Computed values

According to r2SCAN, B2Ir5Mg2P (P4/mbm, tetragonal) has an electric field gradient V_zz at Mg of 1.09 ×10²¹ V/m², a Mg-site field-gradient asymmetry parameter of 0.00, an abs(C_Q) for Mg of 5.23 MHz, a frequency of the uppermost Mg NQR line of 1.57 MHz, an electric field gradient V_zz at B of -0.32 ×10²¹ V/m² and a B-site field-gradient asymmetry parameter of 0.86.

At the r2SCAN with HSE06 band edges level, the point defect Mo_Si in N2OSi2 (Cmc2_1, orthorhombic) (remark: further charges may be stable) shows a charge-state transition level (+/2+) referenced to the VBM of 1.15 eV, a charge-state transition level (+/2+) under the CBM of 5.46 eV, a charge-state transition level (0/+) referenced to the VBM of 2.53 eV, a charge-state transition level (0/+) under the CBM of 4.08 eV, a charge-state transition level (2-/0) referenced to the VBM of 5.17 eV and a charge-state transition level (2-/0) under the CBM of 1.43 eV.

At the r2SCAN level, AlNi6Sc2 (P-3m1, trigonal) shows an average partial charge on scandium by Bader partitioning of 1.60 e, an average partial charge on nickel by Bader partitioning of -0.82 e and an average partial charge on aluminum by Bader partitioning of 1.70 e.

According to r2SCAN+rVV10, a (10-1)-oriented AsS2Sb2 surface (C2/m, monoclinic) (outermost layer S, subsurface Sb and As) has a specific surface energy of 0.5 J/m2.